We ran DFT-r2SCAN on Ti$_{3}$GaC$_{2}$ in P6$_{3}$/mmc and found that its isochoric heat capacity (50 K) is 13.8 J/(mol K), its isochoric heat capacity (100 K) is 42.6 J/(mol K), its isochoric heat capacity (200 K) is 88.2 J/(mol K), its isochoric heat capacity (298 K) is 112.8 J/(mol K), its isochoric heat capacity (600 K) is 138.0 J/(mol K) and its isochoric heat capacity (1000 K) is 145.2 J/(mol K). When SrPdIn in Pnma is calculated with DFT-r2SCAN, the isochoric heat capacity (50 K) is 40.2 J/(mol K), the isochoric heat capacity (100 K) is 62.7 J/(mol K), the isochoric heat capacity (200 K) is 71.4 J/(mol K), the isochoric heat capacity (298 K) is 73.2 J/(mol K), the isochoric heat capacity (600 K) is 74.4 J/(mol K) and the isochoric heat capacity (1000 K) is 74.7 J/(mol K). When LaAgSe$_{2}$ in P2$_{1}$/c is calculated with r2SCAN+rVV10, the isochoric heat capacity (50 K) is 46.8 J/(mol K), the isochoric heat capacity (100 K) is 78.4 J/(mol K), the isochoric heat capacity (200 K) is 93.6 J/(mol K), the isochoric heat capacity (298 K) is 96.8 J/(mol K), the isochoric heat capacity (600 K) is 99.2 J/(mol K) and the isochoric heat capacity (1000 K) is 99.6 J/(mol K). When Fe$_{2}$BP$_{3}$O$_{12}$ in P6$_{3}$/m is calculated with r2SCAN+U, the isochoric heat capacity (50 K) is 36 J/(mol K), the isochoric heat capacity (100 K) is 104 J/(mol K), the isochoric heat capacity (200 K) is 209 J/(mol K), the isochoric heat capacity (298 K) is 277 J/(mol K), the isochoric heat capacity (600 K) is 378 J/(mol K) and the isochoric heat capacity (1000 K) is 419 J/(mol K). We ran DFT-r2SCAN on C15 TaV$_{2}$ and found that its isochoric heat capacity (50 K) is 15.9 J/(mol K), its isochoric heat capacity (100 K) is 42.9 J/(mol K), its isochoric heat capacity (200 K) is 63.6 J/(mol K), its isochoric heat capacity (298 K) is 69.3 J/(mol K), its isochoric heat capacity (600 K) is 73.5 J/(mol K) and its isochoric heat capacity (1000 K) is 74.4 J/(mol K). We ran DFT-r2SCAN on scheelite-type HfSiO$_{4}$ and found that its isochoric heat capacity (50 K) is 9.0 J/(mol K), its isochoric heat capacity (100 K) is 30.6 J/(mol K), its isochoric heat capacity (200 K) is 71.4 J/(mol K), its isochoric heat capacity (298 K) is 97.8 J/(mol K), its isochoric heat capacity (600 K) is 131.4 J/(mol K) and its isochoric heat capacity (1000 K) is 142.8 J/(mol K). We ran r2SCAN+U on K$_{2}$SrNi(NO$_{2}$)$_{6}$ in Fm$\bar{3}$ and found that its isochoric heat capacity (50 K) is 112 J/(mol K), its isochoric heat capacity (100 K) is 233 J/(mol K), its isochoric heat capacity (200 K) is 339 J/(mol K), its isochoric heat capacity (298 K) is 385 J/(mol K), its isochoric heat capacity (600 K) is 469 J/(mol K) and its isochoric heat capacity (1000 K) is 513 J/(mol K). We ran DFT-r2SCAN on MgGe$_{2}$O$_{5}$ in P$\bar{1}$ and found that its isochoric heat capacity (50 K) is 11.2 J/(mol K), its isochoric heat capacity (100 K) is 44.8 J/(mol K), its isochoric heat capacity (200 K) is 104.8 J/(mol K), its isochoric heat capacity (298 K) is 140.0 J/(mol K), its isochoric heat capacity (600 K) is 180.0 J/(mol K) and its isochoric heat capacity (1000 K) is 192.0 J/(mol K). When Gd$_{6}$OsO$_{12}$ in R$\bar{3}$ is calculated with DFT-r2SCAN, the isochoric heat capacity (50 K) is 76 J/(mol K), the isochoric heat capacity (100 K) is 179 J/(mol K), the isochoric heat capacity (200 K) is 317 J/(mol K), the isochoric heat capacity (298 K) is 384 J/(mol K), the isochoric heat capacity (600 K) is 448 J/(mol K) and the isochoric heat capacity (1000 K) is 464 J/(mol K). We ran DFT-r2SCAN on BiMgRuO$_{6}$ in P$\bar{3}$1c and found that its isochoric heat capacity (50 K) is 23.4 J/(mol K), its isochoric heat capacity (100 K) is 63.0 J/(mol K), its isochoric heat capacity (200 K) is 133.2 J/(mol K), its isochoric heat capacity (298 K) is 171.9 J/(mol K), its isochoric heat capacity (600 K) is 208.8 J/(mol K) and its isochoric heat capacity (1000 K) is 218.7 J/(mol K). When Sb3AsS6 in P21/m is calculated with r2SCAN+rVV10, the isochoric heat capacity (50 K) is 83 J/(mol K), the isochoric heat capacity (100 K) is 157 J/(mol K), the isochoric heat capacity (200 K) is 216 J/(mol K), the isochoric heat capacity (298 K) is 233 J/(mol K), the isochoric heat capacity (600 K) is 245 J/(mol K) and the isochoric heat capacity (1000 K) is 248 J/(mol K). When ordered Hg$_{0.5}$Cd$_{0.5}$Te in Pnma is calculated with r2SCAN+rVV10, the isochoric heat capacity (50 K) is 30.4 J/(mol K), the isochoric heat capacity (100 K) is 42.4 J/(mol K), the isochoric heat capacity (200 K) is 47.8 J/(mol K), the isochoric heat capacity (298 K) is 48.8 J/(mol K), the isochoric heat capacity (600 K) is 49.6 J/(mol K) and the isochoric heat capacity (1000 K) is 49.8 J/(mol K). When MgMnF4 in P21/c is calculated with r2SCAN+U, the isochoric heat capacity (50 K) is 18.6 J/(mol K), the isochoric heat capacity (100 K) is 56.4 J/(mol K), the isochoric heat capacity (200 K) is 105.6 J/(mol K), the isochoric heat capacity (298 K) is 126.0 J/(mol K), the isochoric heat capacity (600 K) is 142.8 J/(mol K) and the isochoric heat capacity (1000 K) is 147.0 J/(mol K). When BaGaF$_{5}$ in P2$_{1}$2$_{1}$2$_{1}$ is calculated with DFT-r2SCAN, the isochoric heat capacity (50 K) is 35.7 J/(mol K), the isochoric heat capacity (100 K) is 79.1 J/(mol K), the isochoric heat capacity (200 K) is 128.1 J/(mol K), the isochoric heat capacity (298 K) is 149.1 J/(mol K), the isochoric heat capacity (600 K) is 167.3 J/(mol K) and the isochoric heat capacity (1000 K) is 172.2 J/(mol K). When Ba$_{3}$ZnNb$_{2}$O$_{9}$ in P$\bar{3}$m1 is calculated with DFT-r2SCAN, the isochoric heat capacity (50 K) is 64 J/(mol K), the isochoric heat capacity (100 K) is 156 J/(mol K), the isochoric heat capacity (200 K) is 260 J/(mol K), the isochoric heat capacity (298 K) is 308 J/(mol K), the isochoric heat capacity (600 K) is 354 J/(mol K) and the isochoric heat capacity (1000 K) is 366 J/(mol K). When NaDyS$_{2}$ in R$\bar{3}$m is calculated with DFT-r2SCAN, the isochoric heat capacity (50 K) is 24.8 J/(mol K), the isochoric heat capacity (100 K) is 59.2 J/(mol K), the isochoric heat capacity (200 K) is 86.0 J/(mol K), the isochoric heat capacity (298 K) is 93.2 J/(mol K), the isochoric heat capacity (600 K) is 98.0 J/(mol K) and the isochoric heat capacity (1000 K) is 99.2 J/(mol K). We ran r2SCAN+U on alpha-Co$_{2}$P$_{2}$O$_{7}$ and found that its isochoric heat capacity (50 K) is 24 J/(mol K), its isochoric heat capacity (100 K) is 74 J/(mol K), its isochoric heat capacity (200 K) is 141 J/(mol K), its isochoric heat capacity (298 K) is 180 J/(mol K), its isochoric heat capacity (600 K) is 238 J/(mol K) and its isochoric heat capacity (1000 K) is 258 J/(mol K). When YWN$_{3}$ in Pm is calculated with DFT-r2SCAN, the isochoric heat capacity (50 K) is 14.5 J/(mol K), the isochoric heat capacity (100 K) is 38.5 J/(mol K), the isochoric heat capacity (200 K) is 71.5 J/(mol K), the isochoric heat capacity (298 K) is 91.0 J/(mol K), the isochoric heat capacity (600 K) is 113.0 J/(mol K) and the isochoric heat capacity (1000 K) is 120.0 J/(mol K). When Ba$_{2}$CaF$_{6}$ in Immm is calculated with DFT-r2SCAN, the isochoric heat capacity (50 K) is 47.7 J/(mol K), the isochoric heat capacity (100 K) is 121.5 J/(mol K), the isochoric heat capacity (200 K) is 186.3 J/(mol K), the isochoric heat capacity (298 K) is 206.1 J/(mol K), the isochoric heat capacity (600 K) is 219.6 J/(mol K) and the isochoric heat capacity (1000 K) is 222.3 J/(mol K). When HoVO$_{3}$ in Pnma is calculated with r2SCAN+U, the isochoric heat capacity (50 K) is 14.0 J/(mol K), the isochoric heat capacity (100 K) is 37.0 J/(mol K), the isochoric heat capacity (200 K) is 76.0 J/(mol K), the isochoric heat capacity (298 K) is 96.5 J/(mol K), the isochoric heat capacity (600 K) is 116.5 J/(mol K) and the isochoric heat capacity (1000 K) is 121.5 J/(mol K). We ran DFT-r2SCAN on NaP$_{2}$ in C2/m and found that its isochoric heat capacity (50 K) is 17.7 J/(mol K), its isochoric heat capacity (100 K) is 39.0 J/(mol K), its isochoric heat capacity (200 K) is 58.2 J/(mol K), its isochoric heat capacity (298 K) is 66.0 J/(mol K), its isochoric heat capacity (600 K) is 72.3 J/(mol K) and its isochoric heat capacity (1000 K) is 73.8 J/(mol K). We ran r2SCAN+U on Ba$_{3}$CrSn$_{2}$O$_{9}$ in C2/m and found that its isochoric heat capacity (50 K) is 52 J/(mol K), its isochoric heat capacity (100 K) is 146 J/(mol K), its isochoric heat capacity (200 K) is 258 J/(mol K), its isochoric heat capacity (298 K) is 308 J/(mol K), its isochoric heat capacity (600 K) is 354 J/(mol K) and its isochoric heat capacity (1000 K) is 366 J/(mol K). When NdAsO$_{4}$ in I4$_{1}$/a is calculated with DFT-r2SCAN, the isochoric heat capacity (50 K) is 16.8 J/(mol K), the isochoric heat capacity (100 K) is 47.4 J/(mol K), the isochoric heat capacity (200 K) is 88.2 J/(mol K), the isochoric heat capacity (298 K) is 110.4 J/(mol K), the isochoric heat capacity (600 K) is 136.2 J/(mol K) and the isochoric heat capacity (1000 K) is 144.6 J/(mol K). We ran DFT-r2SCAN on SrAl$_{2}$S$_{4}$ in Fddd and found that its isochoric heat capacity (50 K) is 35.0 J/(mol K), its isochoric heat capacity (100 K) is 81.2 J/(mol K), its isochoric heat capacity (200 K) is 130.2 J/(mol K), its isochoric heat capacity (298 K) is 150.5 J/(mol K), its isochoric heat capacity (600 K) is 168.0 J/(mol K) and its isochoric heat capacity (1000 K) is 172.2 J/(mol K). When Si is calculated with DFT-r2SCAN, the isochoric heat capacity (50 K) is 2.1 J/(mol K), the isochoric heat capacity (100 K) is 7.2 J/(mol K), the isochoric heat capacity (200 K) is 15.6 J/(mol K), the isochoric heat capacity (298 K) is 19.7 J/(mol K), the isochoric heat capacity (600 K) is 23.4 J/(mol K) and the isochoric heat capacity (1000 K) is 24.4 J/(mol K). Experiment gives it a heat capacity of 20 J/(mol K) (at STP). We ran DFT-r2SCAN on Ca$_{2}$ZnSnO$_{5}$ in Cmc2$_{1}$ and found that its isochoric heat capacity (50 K) is 25.2 J/(mol K), its isochoric heat capacity (100 K) is 73.8 J/(mol K), its isochoric heat capacity (200 K) is 145.8 J/(mol K), its isochoric heat capacity (298 K) is 180.0 J/(mol K), its isochoric heat capacity (600 K) is 211.5 J/(mol K) and its isochoric heat capacity (1000 K) is 219.6 J/(mol K). We ran r2SCAN+rVV10 on KNaSe in Pnma and found that its isochoric heat capacity (50 K) is 30.6 J/(mol K), its isochoric heat capacity (100 K) is 56.4 J/(mol K), its isochoric heat capacity (200 K) is 69.3 J/(mol K), its isochoric heat capacity (298 K) is 72.3 J/(mol K), its isochoric heat capacity (600 K) is 74.1 J/(mol K) and its isochoric heat capacity (1000 K) is 74.7 J/(mol K). We ran DFT-r2SCAN on L12 NbZn$_{3}$ and found that its isochoric heat capacity (50 K) is 24.4 J/(mol K), its isochoric heat capacity (100 K) is 63.6 J/(mol K), its isochoric heat capacity (200 K) is 88.0 J/(mol K), its isochoric heat capacity (298 K) is 94.4 J/(mol K), its isochoric heat capacity (600 K) is 98.4 J/(mol K) and its isochoric heat capacity (1000 K) is 99.2 J/(mol K). We ran DFT-r2SCAN on YMgIn in P$\bar{6}$2m and found that its isochoric heat capacity (50 K) is 26.4 J/(mol K), its isochoric heat capacity (100 K) is 51.9 J/(mol K), its isochoric heat capacity (200 K) is 67.5 J/(mol K), its isochoric heat capacity (298 K) is 71.4 J/(mol K), its isochoric heat capacity (600 K) is 73.8 J/(mol K) and its isochoric heat capacity (1000 K) is 74.4 J/(mol K). When Rb3CoO2 in Pnma is calculated with DFT-r2SCAN, the isochoric heat capacity (50 K) is 66.0 J/(mol K), the isochoric heat capacity (100 K) is 104.4 J/(mol K), the isochoric heat capacity (200 K) is 127.2 J/(mol K), the isochoric heat capacity (298 K) is 136.2 J/(mol K), the isochoric heat capacity (600 K) is 145.2 J/(mol K) and the isochoric heat capacity (1000 K) is 148.2 J/(mol K). We ran DFT-r2SCAN on YPd2B2C in I4/mmm and found that its isochoric heat capacity (50 K) is 28.8 J/(mol K), its isochoric heat capacity (100 K) is 63.0 J/(mol K), its isochoric heat capacity (200 K) is 102.6 J/(mol K), its isochoric heat capacity (298 K) is 119.4 J/(mol K), its isochoric heat capacity (600 K) is 138.0 J/(mol K) and its isochoric heat capacity (1000 K) is 144.6 J/(mol K). We ran DFT-r2SCAN on V$_{5}$Al$_{2}$C$_{3}$ in R$\bar{3}$m and found that its isochoric heat capacity (50 K) is 9 J/(mol K), its isochoric heat capacity (100 K) is 59 J/(mol K), its isochoric heat capacity (200 K) is 141 J/(mol K), its isochoric heat capacity (298 K) is 183 J/(mol K), its isochoric heat capacity (600 K) is 229 J/(mol K) and its isochoric heat capacity (1000 K) is 241 J/(mol K).